DFT results

CsNaCdTe2 in I-4m2; PET-OMat-S (machine-learned potential); cell volume: 380.2 Å³; number of formula units Z: 2
La3MgBi5 in P6_3/mcm; GGA-PBEsol; cell volume (18 atoms): 530.8 Å³
Fr2SnI4 in I4/mmm; HSE; cell volume (Z = 2): 767.2 Å³; volume per atom: 54.80 Å³
ZrTiMo2S8 in Cm; GFN1-xTB (tight binding) (remark: doubtful: it relaxed to a cell whose proportions differ from the given one's by over 8%); cell volume (24 atoms): 440.5 Å³; volume per atom: 18.35 Å³
La2IrAgC in P4/mmm; r²SCAN; cell volume: 112.4 Å³; number of atoms in the cell: 5
Mg2CdHgSe4 in I-4; AM05; cell volume: 441.1 Å³; number of formula units Z: 2; volume per atom: 27.57 Å³
YNb3N6 in Cm; r²SCAN; cell volume: 284.2 Å³; number of formula units Z: 2
MnRuCo2Pt2Ni2 in P4/mmm; GGA-PBE; cell volume (Z = 2): 206.0 Å³